First-principles data

Compound; Space group; Method; Result
Hf₆Sn₃C₄; P-6m2; DFT-r2SCAN; "cell volume (13 atoms) 215.2 Å³; volume per atom 16.55 Å³"
Mg₅Ir₃O₁₂; P-62m; DFT-r2SCAN; "cell volume 207.4 Å³; number of atoms in the cell 20"